First-principles data

Crystal & Symmetry & Method & Result \\
\hline
monoclinic Zn3Cu8 & C2/m & r2SCAN meta-GGA & distance to the convex hull 3 meV atom⁻¹; atomisation energy per atom 3.31 eV/atom; DOS at EF 0.27 per eV per atom; γ_bare 7.0 mJ/(mol K²); calculated density 8.89 g/cm³ \\
monoclinic AgPd6Mn2 & C2/m & r2SCAN meta-GGA & distance to the convex hull 26 meV atom⁻¹; atomisation energy per atom 4.07 eV/atom; DOS at EF 0.40 per eV per atom; γ_bare 8.46 mJ/(mol K²); calculated density 10.42 g/cm³ \\
LaIr6Ge4 & P-6m2 & r2SCAN meta-GGA & distance to the convex hull 0.0 meV atom⁻¹; atomisation energy per atom 6.19 eV/atom; DOS at EF 0.32 per eV per atom; γ_bare 8.2 mJ/(mol K²); calculated density 14.94 g/cm³; SOC-corrected formation energy -0.512 eV/atom \\
tetragonal Ir2EuGeSi & I4mm & r2SCAN meta-GGA & distance to the convex hull 0.0 meV atom⁻¹; atomisation energy per atom 5.92 eV/atom; DOS at EF 0.48 per eV per atom; γ_bare 5.70 mJ/(mol K²); calculated density 11.96 g/cm³; SOC-corrected formation energy -0.909 eV/atom \\
orthorhombic In2RuLa5 & Pbam & r2SCAN meta-GGA & distance to the convex hull 22 meV atom⁻¹; atomisation energy per atom 4.33 eV/atom; DOS at EF 0.91 per eV per atom; γ_bare 17.20 mJ/(mol K²); calculated density 6.64 g/cm³ \\
rhombohedral Co6V7 & R-3m & r2SCAN meta-GGA & distance to the convex hull 73 meV atom⁻¹; atomisation energy per atom 4.78 eV/atom; DOS at EF 0.99 per eV per atom; γ_bare 30.2 mJ/(mol K²); calculated density 7.74 g/cm³ \\
orthorhombic GaZrHf2N & Cmcm & r2SCAN meta-GGA & distance to the convex hull 5 meV atom⁻¹; atomisation energy per atom 6.35 eV/atom; DOS at EF 0.49 per eV per atom; γ_bare 5.75 mJ/(mol K²); calculated density 10.65 g/cm³; SOC-corrected formation energy -1.146 eV/atom \\
La2Cu4Sn3Ge & P-4m2 & r2SCAN meta-GGA & distance to the convex hull 31 meV atom⁻¹; atomisation energy per atom 4.20 eV/atom; DOS at EF 0.35 per eV per atom; γ_bare 8.3 mJ/(mol K²); calculated density 7.71 g/cm³; SOC-corrected formation energy -0.495 eV/atom \\